DFT results

Fr2LiMoF6 (Fm-3m); r2SCAN+U; principal EFG component Vzz at the Fr site 0.00 ×10²¹ V/m²; principal EFG component Vzz at the Li site 0.00 ×10²¹ V/m²; principal EFG component Vzz at the Mo site 0.00 ×10²¹ V/m²; principal EFG component Vzz at the F site 8.94 ×10²¹ V/m²; asymmetry parameter η of the F EFG tensor 0.00
Co3(C4O4)2(OH)2 (C2/m); r2SCAN meta-GGA; principal EFG component Vzz at the H site 4.50 ×10²¹ V/m²; asymmetry parameter η of the H EFG tensor 0.00; H NQCC (absolute value) 0.311 MHz; highest-frequency H NQR line 0.233 MHz
cesium neptunium telluride (Cs2NpTe3) (No. 63); r2SCAN+rVV10; principal EFG component Vzz at the Cs site 4.60 ×10²¹ V/m²; asymmetry parameter η of the Cs EFG tensor 0.01; Cs NQCC (absolute value) 0.382 MHz; highest-frequency Cs NQR line 0.082 MHz
cesium tantalum tungsten oxide (CsTaWO6) (No. 74); r2SCAN meta-GGA; principal EFG component Vzz at the Cs site 0.32 ×10²¹ V/m²; asymmetry parameter η of the Cs EFG tensor 0.41; Cs NQCC (absolute value) 0.027 MHz; highest-frequency Cs NQR line 0.006 MHz; principal EFG component Vzz at the Ta site -15.2 ×10²¹ V/m²; asymmetry parameter η of the Ta EFG tensor 0.51
CaGdNi2P2 (P63/mmc); r2SCAN meta-GGA; principal EFG component Vzz at the P site -0.50 ×10²¹ V/m²; asymmetry parameter η of the P EFG tensor 0.00
La3Rh3Ga2 (Cmcm); r2SCAN meta-GGA; principal EFG component Vzz at the Ga site 4.20 ×10²¹ V/m²; asymmetry parameter η of the Ga EFG tensor 0.69; Ga NQCC (absolute value) 17.4 MHz; highest-frequency Ga NQR line 9.35 MHz
Sc8GaS4 (I4/m); r2SCAN meta-GGA; principal EFG component Vzz at the Ga site 1.44 ×10²¹ V/m²; asymmetry parameter η of the Ga EFG tensor 0.00; Ga NQCC (absolute value) 5.93 MHz; highest-frequency Ga NQR line 2.97 MHz; principal EFG component Vzz at the S site 1.36 ×10²¹ V/m²; asymmetry parameter η of the S EFG tensor 0.54
sodium manganese chromium oxide (Na2MnCr2O6) (No. 12); r2SCAN+U; principal EFG component Vzz at the Na site -1.24 ×10²¹ V/m²; asymmetry parameter η of the Na EFG tensor 0.03; Na NQCC (absolute value) 3.11 MHz; highest-frequency Na NQR line 1.56 MHz; principal EFG component Vzz at the Mn site -1.63 ×10²¹ V/m²; asymmetry parameter η of the Mn EFG tensor 0.83
KZnCrTe3 (P21/m); r2SCAN+rVV10; principal EFG component Vzz at the K site -0.41 ×10²¹ V/m²; asymmetry parameter η of the K EFG tensor 0.98; K NQCC (absolute value) 0.603 MHz; highest-frequency K NQR line 0.346 MHz; principal EFG component Vzz at the Zn site -2.47 ×10²¹ V/m²; asymmetry parameter η of the Zn EFG tensor 0.04
ZrCu9In2 intermetallic (No. 166); r2SCAN meta-GGA; principal EFG component Vzz at the Zr site 5.34 ×10²¹ V/m²; asymmetry parameter η of the Zr EFG tensor 0.00; Zr NQCC (absolute value) 22.7 MHz; highest-frequency Zr NQR line 6.82 MHz; principal EFG component Vzz at the In site -1.68 ×10²¹ V/m²; asymmetry parameter η of the In EFG tensor 0.00
Ca2Cu17 intermetallic (No. 166); r2SCAN meta-GGA; principal EFG component Vzz at the Ca site 1.02 ×10²¹ V/m²; asymmetry parameter η of the Ca EFG tensor 0.00; Ca NQCC (absolute value) 1.00 MHz; highest-frequency Ca NQR line 0.215 MHz
Hf4NbIr3 (I4/mmm); r2SCAN meta-GGA; principal EFG component Vzz at the Nb site 2.00 ×10²¹ V/m²; asymmetry parameter η of the Nb EFG tensor 0.00
hafnium molybdenum antimonide (HfMoSb4) (No. 8); r2SCAN meta-GGA; principal EFG component Vzz at the Hf site -9.40 ×10²¹ V/m²; asymmetry parameter η of the Hf EFG tensor 0.32; Hf NQCC (absolute value) 766 MHz; highest-frequency Hf NQR line 163 MHz; principal EFG component Vzz at the Mo site -8.02 ×10²¹ V/m²; asymmetry parameter η of the Mo EFG tensor 0.61
MnRhZn4 intermetallic (No. 71); r2SCAN meta-GGA; principal EFG component Vzz at the Zn site 3.85 ×10²¹ V/m²; asymmetry parameter η of the Zn EFG tensor 0.16; Zn NQCC (absolute value) 11.3 MHz; highest-frequency Zn NQR line 3.39 MHz
potassium bismuth indium oxide (K2BiInO4) (No. 10); r2SCAN meta-GGA; principal EFG component Vzz at the Bi site 7.04 ×10²¹ V/m²; asymmetry parameter η of the Bi EFG tensor 0.60; Bi NQCC (absolute value) 71.8 MHz; highest-frequency Bi NQR line 11.6 MHz; principal EFG component Vzz at the In site 6.66 ×10²¹ V/m²; asymmetry parameter η of the In EFG tensor 0.09
AgAu6Sn2 (C2/m); r2SCAN meta-GGA; principal EFG component Vzz at the Ag site 5.65 ×10²¹ V/m²; asymmetry parameter η of the Ag EFG tensor 0.46; principal EFG component Vzz at the Sn site 13.3 ×10²¹ V/m²; asymmetry parameter η of the Sn EFG tensor 0.37
zirconium titanium carbide (Zr2Ti2C3) (No. 12); r2SCAN meta-GGA; principal EFG component Vzz at the Zr site 7.46 ×10²¹ V/m²; asymmetry parameter η of the Zr EFG tensor 0.05; Zr NQCC (absolute value) 31.7 MHz; highest-frequency Zr NQR line 9.51 MHz; principal EFG component Vzz at the Ti site -6.04 ×10²¹ V/m²; asymmetry parameter η of the Ti EFG tensor 0.42
FeRu4ZnGa2 intermetallic (No. 123); r2SCAN meta-GGA; principal EFG component Vzz at the Zn site 0.09 ×10²¹ V/m²; asymmetry parameter η of the Zn EFG tensor 0.10; Zn NQCC (absolute value) 0.272 MHz; highest-frequency Zn NQR line 0.082 MHz
lithium cerium antimonide (Li3CeSb2) (No. 164); r2SCAN meta-GGA; principal EFG component Vzz at the Sb site 1.64 ×10²¹ V/m²; asymmetry parameter η of the Sb EFG tensor 0.02; Sb NQCC (absolute value) 21.5 MHz; highest-frequency Sb NQR line 6.46 MHz
yttrium palladium gold boride (YPd3AuB) (No. 191); r2SCAN meta-GGA; principal EFG component Vzz at the Pd site -8.06 ×10²¹ V/m²; asymmetry parameter η of the Pd EFG tensor 0.78; Pd NQCC (absolute value) 129 MHz; highest-frequency Pd NQR line 35.3 MHz; principal EFG component Vzz at the B site -0.47 ×10²¹ V/m²; asymmetry parameter η of the B EFG tensor 0.00
titanium vanadium gallium nitride (Ti3VGa2N2) (No. 156); r2SCAN meta-GGA; principal EFG component Vzz at the V site -0.75 ×10²¹ V/m²; asymmetry parameter η of the V EFG tensor 0.23; V NQCC (absolute value) 0.938 MHz; highest-frequency V NQR line 0.200 MHz
zirconium antimonide (Zr2Sb) (No. 12); r2SCAN meta-GGA; principal EFG component Vzz at the Sb site -2.49 ×10²¹ V/m²; asymmetry parameter η of the Sb EFG tensor 0.05; Sb NQCC (absolute value) 32.7 MHz; highest-frequency Sb NQR line 9.81 MHz
C10H8Cu2N8 (P21/c); r2SCAN+rVV10; principal EFG component Vzz at the Cu site 6.01 ×10²¹ V/m²; asymmetry parameter η of the Cu EFG tensor 0.99; Cu NQCC (absolute value) 32.0 MHz; highest-frequency Cu NQR line 18.4 MHz
CaAu2Sb2 (P21/m); r2SCAN+rVV10; principal EFG component Vzz at the Ca site -0.74 ×10²¹ V/m²; asymmetry parameter η of the Ca EFG tensor 0.97; Ca NQCC (absolute value) 0.733 MHz; highest-frequency Ca NQR line 0.141 MHz
rubidium ruthenium fluoride (RbRuF5) (No. 15); r2SCAN meta-GGA; principal EFG component Vzz at the Rb site -1.83 ×10²¹ V/m²; asymmetry parameter η of the Rb EFG tensor 0.39; Rb NQCC (absolute value) 5.90 MHz; highest-frequency Rb NQR line 3.02 MHz; principal EFG component Vzz at the Ru site -19.3 ×10²¹ V/m²; asymmetry parameter η of the Ru EFG tensor 0.56
Ag2ZrTi2S6 (P-31m); r2SCAN meta-GGA; principal EFG component Vzz at the Ti site -0.26 ×10²¹ V/m²; asymmetry parameter η of the Ti EFG tensor 0.00; Ti NQCC (absolute value) 1.53 MHz; highest-frequency Ti NQR line 0.327 MHz; principal EFG component Vzz at the S site -3.14 ×10²¹ V/m²; asymmetry parameter η of the S EFG tensor 0.26
calcium iron boride (CaFeB) (No. 129); r2SCAN+rVV10; principal EFG component Vzz at the Ca site -2.97 ×10²¹ V/m²; asymmetry parameter η of the Ca EFG tensor 0.00; Ca NQCC (absolute value) 2.93 MHz; highest-frequency Ca NQR line 0.627 MHz; principal EFG component Vzz at the Fe site 6.28 ×10²¹ V/m²; asymmetry parameter η of the Fe EFG tensor 0.00
cesium potassium silver chloride (CsK2AgCl4) (No. 63); r2SCAN+rVV10; principal EFG component Vzz at the Cs site -0.74 ×10²¹ V/m²; asymmetry parameter η of the Cs EFG tensor 0.00; Cs NQCC (absolute value) 0.061 MHz; highest-frequency Cs NQR line 0.013 MHz; principal EFG component Vzz at the K site 0.68 ×10²¹ V/m²; asymmetry parameter η of the K EFG tensor 0.29
rubidium lithium scandium chloride (Rb3LiSc2Cl9) (No. 164); r2SCAN+rVV10; principal EFG component Vzz at the Li site 0.00 ×10²¹ V/m²; principal EFG component Vzz at the Sc site -1.47 ×10²¹ V/m²; asymmetry parameter η of the Sc EFG tensor 0.00; Sc NQCC (absolute value) 7.83 MHz; highest-frequency Sc NQR line 1.68 MHz
BaCa2Au (Immm); r2SCAN meta-GGA; principal EFG component Vzz at the Ba site -6.65 ×10²¹ V/m²; asymmetry parameter η of the Ba EFG tensor 0.36; Ba NQCC (absolute value) 37.9 MHz; highest-frequency Ba NQR line 19.4 MHz; principal EFG component Vzz at the Ca site 2.03 ×10²¹ V/m²; asymmetry parameter η of the Ca EFG tensor 0.25
Ti2Co2In intermetallic (No. 65); r2SCAN meta-GGA; principal EFG component Vzz at the Ti site 3.55 ×10²¹ V/m²; asymmetry parameter η of the Ti EFG tensor 0.70; Ti NQCC (absolute value) 21.2 MHz; highest-frequency Ti NQR line 4.31 MHz; principal EFG component Vzz at the Co site 6.34 ×10²¹ V/m²; asymmetry parameter η of the Co EFG tensor 0.22
Nb3Pd2 intermetallic (No. 139); r2SCAN meta-GGA; principal EFG component Vzz at the Pd site -1.11 ×10²¹ V/m²; asymmetry parameter η of the Pd EFG tensor 0.00; Pd NQCC (absolute value) 17.6 MHz; highest-frequency Pd NQR line 5.29 MHz